Calculated properties

- La2Pt3Ge in R-3m, (01-15) surface: r2SCAN surface energy per unit area 1.02 J/m²
- UTcC2 in Pnma, (001)-oriented surface, 16.4 Å thick: PBEsol surface energy per unit area 3.00 J/m²
- Nb2C in Pbcn, (010)-oriented surface, Nb2C termination above Nb2C: r2SCAN surface energy per unit area 3.06 J/m²
- IrNi in I4_1/amd, (001)-oriented surface, 7.5 Å thick: PBEsol surface energy per unit area 3.29 J/m²
- Cu12Al3Si in P4/mmm, (100) surface: r2SCAN surface energy per unit area 1.67 J/m²
- LiCa7Te8F48 in I4mm, (001) surface: r2SCAN (remark: may be polar) surface energy per unit area 0.20 J/m²
- Sn4BiTe5 in I4/m, (110) surface, 14.1 Å film: PET-MAD-S 1.6 (machine-learned potential) surface energy per unit area 0.25 J/m²
- wurtzite AlN, (10-10)-oriented surface: r2SCAN surface energy per unit area 2.42 J/m²
- Sr2BiScO6 in P21/c, (11-2) surface: r2SCAN surface energy per unit area 1.23 J/m²
- MnNb7Se14 in P-6, (0001)-oriented surface: r2SCAN+rVV10 surface energy per unit area 0.22 J/m²
- chalcopyrite AgGaSe2 in I-42d, (101) surface: r2SCAN surface energy per unit area 0.36 J/m²
- Rb2SrCl4 in Pbam, (110) surface: r2SCAN surface energy per unit area 0.22 J/m²
- TaWB in Cmcm, (111)-oriented surface: r2SCAN surface energy per unit area 2.94 J/m²
- ScSbSe in P4/nmm, (110)-oriented surface, 13.4 Å thick: HISS (remark: doubtful: it includes the strain energy of another functional's geometry) surface energy per unit area 0.46 J/m²
- LiGaAs4 in P4_1, (101)-oriented surface: r2SCAN (remark: may be polar) surface energy per unit area 0.61 J/m²
- Cr3GaC2 in P6_3/mmc, (10-11)-oriented surface: r2SCAN surface energy per unit area 1.77 J/m²
- CdPo in F-43m, (331)-oriented surface: r2SCAN+rVV10 surface energy per unit area 0.40 J/m²
- Fe2AlB2 MAB phase, (111)-oriented surface: r2SCAN surface energy per unit area 2.32 J/m²
- Ni3Pt in Pmmm, (001)-oriented surface, a half-occupied layer of Ni termination above Ni and Pt: r2SCAN surface energy per unit area 2.42 J/m²
- Mg3Y4Bi in R-3m, (11-20)-oriented surface, 13.3 Å thick: HSE12s (remark: doubtful: it includes the strain energy of another functional's geometry) surface energy per unit area 0.88 J/m²
- BaPt2As2 in I4/mmm, (114)-oriented surface: r2SCAN surface energy per unit area 0.57 J/m²
- Fe5Pt in Cmmm, (131)-oriented surface: r2SCAN surface energy per unit area 2.35 J/m²
- KIBr2 in R-3m, (11-20)-oriented surface, 7.9 Å thick: PBEsol+D3(BJ) (remark: doubtful: it includes the strain energy of another functional's geometry) surface energy per unit area 0.15 J/m²
- Ti5Zn2Al in I4/mmm, (100)-oriented surface, 9.9 Å thick: WC (remark: doubtful: it includes the strain energy of another functional's geometry) surface energy per unit area 2.14 J/m²
- Zr2Nb2Mn3Fe3Si2 in P-6m2, (10-11) surface: r2SCAN surface energy per unit area 2.35 J/m²
- BaHgS2 in Pmc2_1, (121)-oriented surface: r2SCAN surface energy per unit area 0.44 J/m²
- CaCu4Al8 in I4/mmm, (101)-oriented surface: r2SCAN surface energy per unit area 1.22 J/m²
- Hg3BeSe4 in I-42m, (102)-oriented surface: r2SCAN+rVV10 surface energy per unit area 0.37 J/m²
- SrCaPrSbO6 in P-1, (110)-oriented surface: r2SCAN surface energy per unit area 1.15 J/m²
- TaCu2 in P6/mmm, (11-20)-oriented surface, 10.5 Å thick: EAM (force field) surface energy per unit area 1.72 J/m²
- Ag16Ta15WO48 in R-3, (11-20) surface: r2SCAN surface energy per unit area 1.25 J/m²
- CuZrTiO5 in P212121, (102) surface: r2SCAN+U+rVV10 surface energy per unit area 1.24 J/m²